Calculated properties

Calculations on tetragonal BCl4Na in I41/a with r²SCAN+rVV10 yield a total magnetic moment of 0.00 μB per formula unit.
Calculations on orthorhombic Fe5Al3 intermetallic in Cmmm with GGA-PBEsol yield a total magnetic moment of 3.35 μB per formula unit.
Calculations on orthorhombic HKTe in Pbca with HSE06+D3 yield a total magnetic moment of 0.00 μB per formula unit.
With r²SCAN+rVV10, we obtain for Li6CdPb in R-3m a total magnetic moment of 0.00 μB per formula unit.
Calculations on hexagonal diiron phosphide with vdW-DF2 yield a total magnetic moment of 2.98 μB per formula unit.
With r²SCAN, we obtain for monoclinic tin tantalum niobium oxide SnTaNbO6 in Cm a total magnetic moment of 0.00 μB per formula unit.
With HSE06+D3, we obtain for rhombohedral HgSSeZn in R3m a total magnetic moment of 0.00 μB per formula unit.
With DFT-LDA, we obtain for cubic TaFe4Zn intermetallic in F-43m a total magnetic moment of 4.89 μB per formula unit.
With HSE06+D3, we obtain for SO2Cl2 in Fdd2 a total magnetic moment of 0.00 μB per formula unit.
With r²SCAN+U+rVV10, we obtain for MnWBr5 in C2/m a total magnetic moment of 0.00 μB per formula unit.
Calculations on cubic zirconium sulfide Zr3S4 in Pm-3m with r²SCAN+rVV10 yield a total magnetic moment of 0.00 μB per formula unit.
Calculations on monoclinic potassium scandium molybdenum sulfide K5Sc3Mo2S10 in C2/m with r²SCAN yield a total magnetic moment of 0.00 μB per formula unit.